Simulation summary

SrNiZnAl2 in I4mm (on the lattice of SrPtZnAl2) was studied in PBEsol+DMFT, where its electronic heat capacity coefficient γ equals 7.825 mJ/(mol K²).
CaRhGeSi$_{2}$ in I4mm was studied in PBEsol+DMFT, where its electronic heat capacity coefficient γ equals 4.570 mJ/(mol K²).
LaRhNiSnSb in P4/nmm was studied in PBEsol+DMFT, where its electronic heat capacity coefficient γ equals 7.485 mJ/(mol K²).
Within PBEsol+DMFT, NbW in Cmmm is found to have an electronic heat capacity coefficient γ of 2.860 mJ/(mol K²).
Within PBEsol+DMFT, Co5InAl4 in P4/mmm is found to have an electronic heat capacity coefficient γ of 16.08 mJ/(mol K²).
Within PBEsol+DMFT, Cr$_{7}$Ga in I4/mmm is found to have an electronic heat capacity coefficient γ of 15.512 mJ/(mol K²).
Within PBEsol+DMFT, CuNiSb in P4/nmm (in the unit cell of RhNiSb) is found to have an electronic heat capacity coefficient γ of 5.211 mJ/(mol K²).
RbMoTeO$_{6}$ in P312 was studied in PBEsol+DMFT, where its electronic heat capacity coefficient γ equals 7.497 mJ/(mol K²).
Co$_{2}$Pd$_{2}$Cu in I4mm was studied in PBEsol+DMFT, where its electronic heat capacity coefficient γ equals 113.30 mJ/(mol K²).
Within PBEsol+DMFT, MoIr$_{5}$ in Cmmm (under 8 GPa pressure) is found to have an electronic heat capacity coefficient γ of 10.692 mJ/(mol K²).
Within PBEsol+DMFT, BaRu2Sb2 in I4/mmm is found to have an electronic heat capacity coefficient γ of 3.940 mJ/(mol K²).
L12 VPt$_{3}$ was studied in PBEsol+DMFT, where its electronic heat capacity coefficient γ equals 41.92 mJ/(mol K²).